Simulation summary

Within r²SCAN, NbInBa4O8 in Cmmm is found to have a niobium 4d occupation number per atom of 2.6, an occupied Nb 4d band centre relative to the VBM of -3.36 eV, an oxygen 2p occupation number per atom of 5.2 and an occupied O 2p band centre relative to the VBM of -1.55 eV.
Ga3Pd2Sc2 in C2/m was studied in r²SCAN, where its product of resistivity and electron mean free path along the least favourable axis equals 27.0 ×10⁻¹⁶ Ω m².
Within r2SCAN+rVV10, I-42d AgAlS2(110) on I-42d AgGaS2(110), fit 2 (remark: not checked against measurements) is found to have a hole barrier from AgAlS2 into AgGaS2 of -0.25 eV and an electron barrier from AgGaS2 into AgAlS2 of 0.69 eV.
Within r2SCAN+rVV10 with HSE06 band edges, O on N's site in C2H9BKN in P21/c (in equilibrium with the phases into which the crystal would decompose) is found to have an E_form (E_F at midgap) of 1.89 eV.